{"formula": "CuFe2InSe4", "sg": "I-42m, #121", "xc": "r²SCAN", "unit cell volume [Å³]": 375.5, "number of atoms in the cell": 16}
{"formula": "Ga3P2N", "sg": "P3m1", "xc": "vdW-DF", "unit cell volume [Å³]": 113.5, "number of atoms in the cell": 6}
{"formula": "CuGa", "sg": "Pm-3m", "xc": "r²SCAN+rVV10", "unit cell volume [Å³]": 26.68, "number of formula units Z": 1}
{"formula": "RuNi3Cu2Al4", "sg": "P3m1, #156", "xc": "AM05", "unit cell volume (10 atoms) [Å³]": 134.4}
{"formula": "L1₀-ordered AuAg", "xc": "EAM (force field)", "unit cell volume [Å³]": 33.50, "number of formula units Z": 1}
{"formula": "Sn2Ge3Se2Te2S", "sg": "Cm, #8", "xc": "DFT-LDA", "unit cell volume [Å³]": 495.8, "number of formula units Z": 2}
{"formula": "TiMo4Fe3", "sg": "R-3m", "xc": "r²SCAN", "unit cell volume (hexagonal axes, 24 atoms) [Å³]": 342.0}
{"formula": "CaLaPdZn2", "sg": "Imm2, #44", "xc": "HSEsol", "unit cell volume [Å³]": 222.0, "number of formula units Z": 2}
{"formula": "KH", "sg": "Fm-3m", "xc": "revPBE", "unit cell volume [Å³]": 197.5, "number of formula units Z": 4}
{"formula": "AuXeF5", "sg": "Cm, #8", "xc": "r²SCAN+D4", "unit cell volume (14 atoms) [Å³]": 236.5, "volume per atom [Å³]": 16.89}
{"formula": "ZrGeO4", "sg": "P21/c, #14", "xc": "rigid-ion Morse (force field)", "unit cell volume [Å³]": 122.3, "number of formula units Z": 2}
{"formula": "Cs2Cu2TiSe4", "sg": "P42/mcm, #132", "xc": "GGA-PBE", "unit cell volume (18 atoms) [Å³]": 510.5}
{"formula": "TiNb2O3", "sg": "Imma, #74", "xc": "r²SCAN+U", "unit cell volume [Å³]": 289.7, "number of formula units Z": 4}
{"formula": "GeSiN2O", "sg": "Cm", "xc": "PET-OMat-S (machine-learned potential)", "unit cell volume [Å³]": 131.5, "number of formula units Z": 2, "volume per atom [Å³]": 13.15}
{"formula": "PdTe6O13", "sg": "R-3, #148", "xc": "HSE06+D3", "unit cell volume (hexagonal axes, Z = 6) [Å³]": 1712}
{"formula": "CsGe4(SeH)3Se7", "sg": "R3", "xc": "r²SCAN+rVV10", "unit cell volume (hexagonal axes) [Å³]": 1672, "number of atoms in the cell": 54, "volume per atom [Å³]": 30.96}
{"formula": "CuSbTe2", "sg": "Cmmm, #65", "xc": "PET-MAD-S 1.6 (machine-learned potential)", "unit cell volume [Å³]": 205.0, "number of atoms in the cell": 8, "volume per atom [Å³]": 25.62}
{"formula": "LiMnIrSb", "sg": "F-43m, #216", "xc": "r²SCAN", "unit cell volume (Z = 4) [Å³]": 246.2}
{"formula": "LiAl7", "sg": "P-6m2", "xc": "GGA-PBEsol", "unit cell volume (8 atoms) [Å³]": 130.2, "volume per atom [Å³]": 16.28}
{"formula": "Ruddlesden-Popper Ba2ZrO4", "xc": "rigid-ion Morse (force field)", "unit cell volume (14 atoms) [Å³]": 238.5, "volume per atom [Å³]": 17.04}
{"formula": "BaCdW2O8", "sg": "I-4m2, #119", "xc": "r²SCAN+rVV10", "unit cell volume (Z = 2) [Å³]": 398.9}
{"formula": "HfPdAgCd", "sg": "F-43m", "xc": "MS-PBEl", "unit cell volume [Å³]": 285.2, "number of formula units Z": 4}
{"formula": "HoPtIn", "sg": "P-62m, #189", "xc": "GGA-PBEsol", "unit cell volume [Å³]": 187.3, "number of atoms in the cell": 9}
{"formula": "PdAlTe4", "sg": "C2/m, #12", "xc": "r²SCAN", "unit cell volume (Z = 2) [Å³]": 317.7, "volume per atom [Å³]": 26.47}
{"formula": "In6AlGaP8", "sg": "Amm2, #38", "xc": "MACE-MPA-0 (machine-learned potential)", "unit cell volume [Å³]": 802.9, "number of formula units Z": 2}
{"formula": "CaMgAsCl", "sg": "Pmm2, #25", "xc": "PBE+SOC", "unit cell volume (4 atoms) [Å³]": 98.99}
{"formula": "L12 TiCo3", "sg": "Pm-3m, #221", "xc": "r²SCAN", "unit cell volume [Å³]": 46.16, "number of atoms in the cell": 4, "volume per atom [Å³]": 11.54}
{"formula": "EuBrF", "sg": "P4/nmm", "xc": "BEEF-vdW", "unit cell volume (6 atoms) [Å³]": 139.6}
{"formula": "CaSc2Te4", "sg": "C2/m, #12", "xc": "r²SCAN+rVV10", "unit cell volume [Å³]": 437.1, "number of atoms in the cell": 14}
{"formula": "SiGe", "sg": "P-6m2, #187", "xc": "PET-OMat-S (machine-learned potential)", "unit cell volume (4 atoms) [Å³]": 87.83}
{"formula": "fcc Ru", "xc": "EAM (force field)", "unit cell volume [Å³]": 57.25, "number of atoms in the cell": 4, "volume per atom [Å³]": 14.31}
{"formula": "V2MoO8", "sg": "Cmm2, #35", "xc": "PET-OMat-S (machine-learned potential)", "unit cell volume (Z = 2) [Å³]": 306.5, "volume per atom [Å³]": 13.93}